| formula | space group | case | experiment | method | remark | result |
|---|---|---|---|---|---|---|
| thallium zirconium sulfide Tl2ZrS3 | P21/m, monoclinic | at T = 300 K | - | r2SCAN+rVV10 | - | lattice thermal conductivity 0.98 W/(m K); isotopically pure lattice thermal conductivity 0.99 W/(m K); lattice thermal conductivity in 100 nm grains 0.85 W/(m K); lattice thermal diffusivity 0.63 mm²/s; isochoric heat capacity 1.55 MJ/(m³ K); heat capacity weighted anharmonic linewidth percent of frequency 4.3 |
| HfSeS | P3m1, trigonal | at T = 300 K | - | r2SCAN+rVV10 | - | lattice thermal conductivity (a) 14 W/(m K); lattice thermal conductivity (b) 14 W/(m K); lattice thermal conductivity (c) 2.4 W/(m K) |
| yttrium scandium sulfide Y3ScS6 | P21/m, monoclinic | at T = 300 K | - | DFT (r2SCAN) | - | lattice thermal conductivity 3.4 W/(m K); isotopically pure lattice thermal conductivity 3.4 W/(m K); lattice thermal conductivity in 100 nm grains 2.4 W/(m K); lattice thermal diffusivity 2.0 mm²/s; isochoric heat capacity 1.71 MJ/(m³ K); heat capacity weighted anharmonic linewidth percent of frequency 1.7 |
| D0a Ni3Nb | - | at T = 600 K | - | DFT (r2SCAN) | metallic, and in good metals electrons carry most of the heat; by r2SCAN, their part is 30 W/(m K) at 300 K; the lattice part leaves out scattering by electrons, so may be too high | lattice thermal conductivity 6.9 W/(m K); isotopically pure lattice thermal conductivity 7.1 W/(m K); lattice thermal conductivity in 100 nm grains 5.9 W/(m K); lattice thermal diffusivity 2.0 mm²/s; isochoric heat capacity 3.38 MJ/(m³ K); heat capacity weighted anharmonic linewidth percent of frequency 1.4 |
| hexagonal WSi2 | - | at T = 300 K | WSi2 (tetragonal, I4/mmm): thermal conductivity = 0.48 W/(cm K) | DFT (r2SCAN) | - | lattice thermal conductivity (a) 13 W/(m K); lattice thermal conductivity (b) 13 W/(m K); lattice thermal conductivity (c) 18 W/(m K) |
| LaAsO4 | I41/a | at 300 K | - | DFT (r2SCAN) | - | lattice thermal conductivity (a) 7.0 W/(m K); lattice thermal conductivity (b) 7.0 W/(m K); lattice thermal conductivity (c) 5.1 W/(m K) |
| copper chromium hafnium selenide Cu2Cr3HfSe8 | R-3m, rhombohedral | at T = 300 K | - | DFT (r2SCAN) | metallic, and in good metals electrons carry most of the heat; the lattice part leaves out scattering by electrons, so may be too high | lattice thermal conductivity 5.1 W/(m K); isotopically pure lattice thermal conductivity 5.1 W/(m K); lattice thermal conductivity in 100 nm grains 2.5 W/(m K); lattice thermal diffusivity 2.7 mm²/s; isochoric heat capacity 1.88 MJ/(m³ K); heat capacity weighted anharmonic linewidth percent of frequency 1.2 |
| MoTe2O7 | P21/c, monoclinic | at T = 600 K | - | DFT (r2SCAN) | - | lattice thermal conductivity 1.1 W/(m K); isotopically pure lattice thermal conductivity 1.1 W/(m K); lattice thermal conductivity in 100 nm grains 1.0 W/(m K); lattice thermal diffusivity 0.43 mm²/s; isochoric heat capacity 2.53 MJ/(m³ K); heat capacity weighted anharmonic linewidth percent of frequency 6.9 |
| palladium tin fluoride PdSnF6 | P-31c, trigonal | at T = 300 K | - | DFT (r2SCAN) | - | lattice thermal conductivity 4.2 W/(m K); isotopically pure lattice thermal conductivity 4.2 W/(m K); lattice thermal conductivity in 100 nm grains 3.1 W/(m K); lattice thermal diffusivity 1.6 mm²/s; isochoric heat capacity 2.54 MJ/(m³ K); heat capacity weighted anharmonic linewidth percent of frequency 2.9 |
| Pb2GeSe4O12 | P21/c, monoclinic | at T = 300 K | - | DFT (r2SCAN) | - | lattice thermal conductivity (a) 1.6 W/(m K); lattice thermal conductivity (b) 1.2 W/(m K); lattice thermal conductivity (c) 1.7 W/(m K) |
| benitoite-type BaSi4O9 | - | at T = 300 K | - | DFT (r2SCAN) | - | lattice thermal conductivity (a) 3.3 W/(m K); lattice thermal conductivity (b) 3.3 W/(m K); lattice thermal conductivity (c) 8.8 W/(m K) |
| BiGa2Al(BO3)4 | C2 | at 600 K | - | DFT (r2SCAN) | - | lattice thermal conductivity 3.4 W/(m K); isotopically pure lattice thermal conductivity 3.5 W/(m K); lattice thermal conductivity in 100 nm grains 3.0 W/(m K); lattice thermal diffusivity 0.94 mm²/s; isochoric heat capacity 3.64 MJ/(m³ K); heat capacity weighted anharmonic linewidth percent of frequency 3.2 |
| potassium sodium thorium fluoride KNaThF6 | P-3, trigonal | at T = 300 K | - | DFT (r2SCAN) | - | lattice thermal conductivity (a) 1.4 W/(m K); lattice thermal conductivity (b) 1.4 W/(m K); lattice thermal conductivity (c) 0.83 W/(m K) |
| strontium iridium oxide Sr11Ir4O24 | I41/a, tetragonal | at T = 300 K | - | DFT (r2SCAN) | - | lattice thermal conductivity (a) 1.1 W/(m K); lattice thermal conductivity (b) 1.1 W/(m K); lattice thermal conductivity (c) 0.98 W/(m K) |
| InAsO4 | I41/amd, tetragonal | at T = 600 K | - | DFT (r2SCAN) | - | lattice thermal conductivity 3.2 W/(m K); isotopically pure lattice thermal conductivity 3.2 W/(m K); lattice thermal conductivity in 100 nm grains 2.8 W/(m K); lattice thermal diffusivity 1.0 mm²/s; isochoric heat capacity 3.11 MJ/(m³ K); heat capacity weighted anharmonic linewidth percent of frequency 5.4 |
| calcium cobalt oxide Ca2Co3O8 | P-1, triclinic | at T = 600 K | - | r2SCAN+U | - | lattice thermal conductivity 8.0 W/(m K); isotopically pure lattice thermal conductivity 8.0 W/(m K); lattice thermal conductivity in 100 nm grains 5.9 W/(m K); lattice thermal diffusivity 2.4 mm²/s; isochoric heat capacity 3.41 MJ/(m³ K); heat capacity weighted anharmonic linewidth percent of frequency 1.7 |
| intermetallic Pt3In2 | P63/mmc, hexagonal | at T = 600 K | - | DFT (r2SCAN) | metallic, and in good metals electrons carry most of the heat; the lattice part leaves out scattering by electrons, so may be too high | lattice thermal conductivity (a) 1.4 W/(m K); lattice thermal conductivity (b) 1.4 W/(m K); lattice thermal conductivity (c) 0.98 W/(m K) |
| ordered Ba0.5Sr0.5F2 | P4/mmm, tetragonal | at T = 300 K | - | DFT (r2SCAN) | - | lattice thermal conductivity (a) 6.0 W/(m K); lattice thermal conductivity (b) 6.0 W/(m K); lattice thermal conductivity (c) 5.2 W/(m K) |
| MnCrAsO6 | P42nm | at 300 K | - | r2SCAN+U | - | lattice thermal conductivity (a) 37 W/(m K); lattice thermal conductivity (b) 37 W/(m K); lattice thermal conductivity (c) 49 W/(m K) |
| sodium chromium titanium sulfide Na2Cr2TiS6 | C2/m, monoclinic | at T = 600 K | - | DFT (r2SCAN) | - | lattice thermal conductivity 1.7 W/(m K); isotopically pure lattice thermal conductivity 1.7 W/(m K); lattice thermal conductivity in 100 nm grains 1.5 W/(m K); lattice thermal diffusivity 0.81 mm²/s; isochoric heat capacity 2.09 MJ/(m³ K); heat capacity weighted anharmonic linewidth percent of frequency 5.3 |
| Rh2O3 | R-3c | at 300 K | - | DFT (r2SCAN) | - | lattice thermal conductivity (a) 66 W/(m K); lattice thermal conductivity (b) 66 W/(m K); lattice thermal conductivity (c) 67 W/(m K) |
| V2Si2O7 | P-1 | at 600 K | - | r2SCAN+U | - | lattice thermal conductivity 4.0 W/(m K); isotopically pure lattice thermal conductivity 4.0 W/(m K); lattice thermal conductivity in 100 nm grains 3.3 W/(m K); lattice thermal diffusivity 1.2 mm²/s; isochoric heat capacity 3.35 MJ/(m³ K); heat capacity weighted anharmonic linewidth percent of frequency 5.2 |
| ZnInAlTe4 | I-4 | at 600 K | - | r2SCAN+rVV10 | - | lattice thermal conductivity 2.2 W/(m K); isotopically pure lattice thermal conductivity 2.2 W/(m K); lattice thermal conductivity in 100 nm grains 1.5 W/(m K); lattice thermal diffusivity 1.7 mm²/s; isochoric heat capacity 1.28 MJ/(m³ K); heat capacity weighted anharmonic linewidth percent of frequency 2.6 |
| strontium calcium nitride SrCa2N2 | P-3m1, trigonal | at T = 300 K | - | DFT (r2SCAN) | - | lattice thermal conductivity 3.3 W/(m K); isotopically pure lattice thermal conductivity 3.3 W/(m K); lattice thermal conductivity in 100 nm grains 2.8 W/(m K); lattice thermal diffusivity 1.7 mm²/s; isochoric heat capacity 1.97 MJ/(m³ K); heat capacity weighted anharmonic linewidth percent of frequency 5.3 |
| cesium neodymium sulfide CsNdS2 | R-3m, rhombohedral | at T = 300 K | - | r2SCAN+rVV10 | - | lattice thermal conductivity 3.4 W/(m K); isotopically pure lattice thermal conductivity 3.5 W/(m K); lattice thermal conductivity in 100 nm grains 2.5 W/(m K); lattice thermal diffusivity 2.7 mm²/s; isochoric heat capacity 1.28 MJ/(m³ K); heat capacity weighted anharmonic linewidth percent of frequency 1.7 |
| calcium magnesium zinc oxide CaMg6ZnO8 | P4/mmm, tetragonal | at T = 600 K | - | DFT (r2SCAN) | - | lattice thermal conductivity (a) 5.7 W/(m K); lattice thermal conductivity (b) 5.7 W/(m K); lattice thermal conductivity (c) 5.9 W/(m K) |
| sodium cobalt chloride Na2CoCl4 | Pnma, orthorhombic | at T = 300 K | - | r2SCAN+U | - | lattice thermal conductivity 1.0 W/(m K); isotopically pure lattice thermal conductivity 1.0 W/(m K); lattice thermal conductivity in 100 nm grains 0.88 W/(m K); lattice thermal diffusivity 0.65 mm²/s; isochoric heat capacity 1.56 MJ/(m³ K); heat capacity weighted anharmonic linewidth percent of frequency 5.7 |
| TlSrF5 | C2/c | at 300 K | - | DFT (r2SCAN) | - | lattice thermal conductivity (a) 1.7 W/(m K); lattice thermal conductivity (b) 1.2 W/(m K); lattice thermal conductivity (c) 1.5 W/(m K) |
| SmPS | Pnma, orthorhombic | at T = 600 K | - | DFT (r2SCAN) | - | lattice thermal conductivity 3.0 W/(m K); isotopically pure lattice thermal conductivity 3.0 W/(m K); lattice thermal conductivity in 100 nm grains 2.4 W/(m K); lattice thermal diffusivity 1.6 mm²/s; isochoric heat capacity 1.91 MJ/(m³ K); heat capacity weighted anharmonic linewidth percent of frequency 2.1 |
| yttrium gallium oxide YGaO3 | C2/c, monoclinic | at T = 600 K | - | DFT (r2SCAN) | - | lattice thermal conductivity (a) 2.9 W/(m K); lattice thermal conductivity (b) 2.5 W/(m K); lattice thermal conductivity (c) 3.6 W/(m K) |
| bismuth telluride Bi2Te3 | P-3m1, trigonal | at T = 300 K | Bi2Te3 (R-3m): thermal conductivity = 1.5 W/(m K) (in the basal plane, 300 K, lattice part); Bi2Te3 (rhombohedral, R-3m): thermal conductivity = 0.7 W/(m K) (along c, approximate value) | r2SCAN+rVV10 | - | lattice thermal conductivity (a) 2.6 W/(m K); lattice thermal conductivity (b) 2.6 W/(m K); lattice thermal conductivity (c) 0.70 W/(m K) |
| BeZnSi2N4 | I-4, tetragonal | at T = 300 K | - | DFT (r2SCAN) | - | lattice thermal conductivity 53 W/(m K); isotopically pure lattice thermal conductivity 58 W/(m K); lattice thermal conductivity in 100 nm grains 19 W/(m K); lattice thermal diffusivity 21 mm²/s; isochoric heat capacity 2.57 MJ/(m³ K); heat capacity weighted anharmonic linewidth percent of frequency 0.35 |